Simulation summary

Pb4SnPoS4 [R3m, #160] by r²SCAN+rVV10 → electrons per atom (filled shells, Po 6p) 4.3, band centre from the valence band top (filled shells, Po 6p) -2.21 eV, electrons per atom (filled shells, S 3p) 4.7, band centre from the valence band top (filled shells, S 3p) -2.98 eV
ScCoRh2Ga4 [R-3m] by r²SCAN → electrons per atom (filled shells, Ga 4s) 1.1, band centre from the Fermi level (filled shells, Ga 4s) -7.22 eV, electrons per atom (filled shells, Ga 4p) 2.2, band centre from the Fermi level (filled shells, Ga 4p) -3.85 eV
C20H13BrClN3O [P-1, #2] by r²SCAN+rVV10 → electrons per atom (filled shells, C 2p) 2.7, band centre from the valence band top (filled shells, C 2p) -4.90 eV, electrons per atom (filled shells, H 1s) 0.7, band centre from the valence band top (filled shells, H 1s) -5.54 eV, electrons per atom (filled shells, O 2p) 4.6, band centre from the valence band top (filled shells, O 2p) -3.60 eV
Zn3Fe9(PO4)8 [P-1, #2] by r²SCAN+U → electrons per atom (filled shells, Zn 3d) 10, band centre from the valence band top (filled shells, Zn 3d) -5.76 eV, electrons per atom (filled shells, Fe 3d) 6.2, band centre from the valence band top (filled shells, Fe 3d) -3.22 eV, electrons per atom (filled shells, P 3p) 1.0, band centre from the valence band top (filled shells, P 3p) -6.89 eV
Cs3K3CaBr8 [R-3m, #166] by r²SCAN+rVV10 → electrons per atom (filled shells, Cs 5p) 6.0, band centre from the valence band top (filled shells, Cs 5p) -6.38 eV, electrons per atom (filled shells, K 3p) 6.0, band centre from the valence band top (filled shells, K 3p) -11.42 eV, electrons per atom (filled shells, Br 4p) 5.8, band centre from the valence band top (filled shells, Br 4p) -0.52 eV
WCo [P63/mmc] by r²SCAN → electrons per atom (filled shells, W 5d) 5.0, band centre from the Fermi level (filled shells, W 5d) -3.12 eV, electrons per atom (filled shells, Co 3d) 7.8, band centre from the Fermi level (filled shells, Co 3d) -2.45 eV
PuRu3B2 [P6/mmm, #191] by r²SCAN → electrons per atom (filled shells, Pu 6d) 2.3, band centre from the Fermi level (filled shells, Pu 6d) -2.77 eV, electrons per atom (filled shells, Pu 5f) 5.3, band centre from the Fermi level (filled shells, Pu 5f) -1.01 eV, electrons per atom (filled shells, Ru 4d) 7.1, band centre from the Fermi level (filled shells, Ru 4d) -2.68 eV
V8Cr2Ir [C2/m, #12] by r²SCAN → electrons per atom (filled shells, V 3d) 4.0, band centre from the Fermi level (filled shells, V 3d) -1.59 eV, electrons per atom (filled shells, Cr 3d) 5.3, band centre from the Fermi level (filled shells, Cr 3d) -1.59 eV, electrons per atom (filled shells, Ir 5d) 7.8, band centre from the Fermi level (filled shells, Ir 5d) -4.09 eV
ScAsO4·H2O [P-1, #2] by r²SCAN → electrons per atom (filled shells, Sc 3d) 1.1, band centre from the valence band top (filled shells, Sc 3d) -2.73 eV, electrons per atom (filled shells, H 1s) 0.4, band centre from the valence band top (filled shells, H 1s) -6.63 eV, electrons per atom (filled shells, As 4s) 0.5, band centre from the valence band top (filled shells, As 4s) -7.98 eV
Sr4BiPI2 [P2/m, #10] by r²SCAN+rVV10 → electrons per atom (filled shells, I 5p) 5.7, band centre from the valence band top (filled shells, I 5p) -4.29 eV
Ba5Zn2Sn [I4/mcm, #140] by r²SCAN → electrons per atom (filled shells, Sn 5p) 4.4, band centre from the Fermi level (filled shells, Sn 5p) -1.16 eV
La5Al2 [Ibam, #72] by r²SCAN → electrons per atom (filled shells, La 5d) 2.3, band centre from the Fermi level (filled shells, La 5d) -1.15 eV, electrons per atom (filled shells, La 4f) 0.1, band centre from the Fermi level (filled shells, La 4f) -0.78 eV, electrons per atom (filled shells, Al 3p) 2.1, band centre from the Fermi level (filled shells, Al 3p) -1.30 eV
C7H5Cl2FN2O3 [P-1, #2] by r²SCAN+rVV10 → electrons per atom (filled shells, C 2p) 2.3, band centre from the valence band top (filled shells, C 2p) -6.14 eV, electrons per atom (filled shells, H 1s) 0.5, band centre from the valence band top (filled shells, H 1s) -7.06 eV, electrons per atom (filled shells, O 2p) 4.5, band centre from the valence band top (filled shells, O 2p) -4.93 eV
Rb3K3CaBr8 [R-3m] by r²SCAN+rVV10 → electrons per atom (filled shells, Rb 4p) 6.0, band centre from the valence band top (filled shells, Rb 4p) -8.74 eV, electrons per atom (filled shells, K 3p) 6.0, band centre from the valence band top (filled shells, K 3p) -11.41 eV, electrons per atom (filled shells, Br 4p) 5.8, band centre from the valence band top (filled shells, Br 4p) -0.54 eV
Ce3Cr2N6 [I4/mmm, #139] by r²SCAN → electrons per atom (filled shells, Ce 5d) 1.6, band centre from the Fermi level (filled shells, Ce 5d) -3.71 eV, electrons per atom (filled shells, Ce 4f) 1.0, band centre from the Fermi level (filled shells, Ce 4f) -1.54 eV, electrons per atom (filled shells, Cr 3d) 4.3, band centre from the Fermi level (filled shells, Cr 3d) -3.12 eV
Pd9Ga2Sn [P4/mmm] by r²SCAN → electrons per atom (filled shells, Pd 4d) 9.3, band centre from the Fermi level (filled shells, Pd 4d) -2.68 eV, electrons per atom (filled shells, Ga 4s) 1.2, band centre from the Fermi level (filled shells, Ga 4s) -6.40 eV, electrons per atom (filled shells, Ga 4p) 1.9, band centre from the Fermi level (filled shells, Ga 4p) -3.81 eV
TaIr2Pd [P4/mmm, #123] by r²SCAN → electrons per atom (filled shells, Ta 5d) 3.8, band centre from the Fermi level (filled shells, Ta 5d) -3.93 eV, electrons per atom (filled shells, Ir 5d) 7.9, band centre from the Fermi level (filled shells, Ir 5d) -3.49 eV, electrons per atom (filled shells, Pd 4d) 9.1, band centre from the Fermi level (filled shells, Pd 4d) -4.25 eV
SrAu6Ge2 [P4/mmm] by r²SCAN → electrons per atom (filled shells, Au 5d) 9.7, band centre from the Fermi level (filled shells, Au 5d) -4.58 eV, electrons per atom (filled shells, Ge 4s) 1.5, band centre from the Fermi level (filled shells, Ge 4s) -9.20 eV, electrons per atom (filled shells, Ge 4p) 3.2, band centre from the Fermi level (filled shells, Ge 4p) -3.77 eV
ThCo5 [P6/mmm] by r²SCAN → electrons per atom (filled shells, Th 6d) 3.2, band centre from the Fermi level (filled shells, Th 6d) -3.14 eV, electrons per atom (filled shells, Th 5f) 0.7, band centre from the Fermi level (filled shells, Th 5f) -2.03 eV, electrons per atom (filled shells, Co 3d) 7.8, band centre from the Fermi level (filled shells, Co 3d) -2.61 eV
Th2PuSe3 [P-3m1, #164] by r²SCAN+rVV10 → electrons per atom (filled shells, Th 6d) 2.8, electrons per atom (filled shells, Th 5f) 0.6, band centre from the Fermi level (filled shells, Th 5f) -1.89 eV, electrons per atom (filled shells, Pu 6d) 2.1, electrons per atom (filled shells, Pu 5f) 5.6, band centre from the Fermi level (filled shells, Pu 5f) -0.82 eV
LaPtGa2Al4 [P4/mmm] by r²SCAN → electrons per atom (filled shells, La 5d) 2.2, band centre from the Fermi level (filled shells, La 5d) -2.67 eV, electrons per atom (filled shells, La 4f) 0.2, band centre from the Fermi level (filled shells, La 4f) -1.47 eV, electrons per atom (filled shells, Pt 5d) 9.0, band centre from the Fermi level (filled shells, Pt 5d) -4.76 eV
La2Pd3InGe4 [P-4m2, #115] by r²SCAN → electrons per atom (filled shells, Ge 4p) 2.8, band centre from the Fermi level (filled shells, Ge 4p) -3.15 eV
ScMgZn4 [P6/mmm] by r²SCAN → electrons per atom (filled shells, Sc 3d) 2.5, band centre from the Fermi level (filled shells, Sc 3d) -1.63 eV, electrons per atom (filled shells, Zn 3d) 10, band centre from the Fermi level (filled shells, Zn 3d) -7.42 eV
Tl4PaNp3O12 [R-3, #148] by r²SCAN+U → electrons per atom (filled shells, O 2p) 4.6, band centre from the valence band top (filled shells, O 2p) -2.82 eV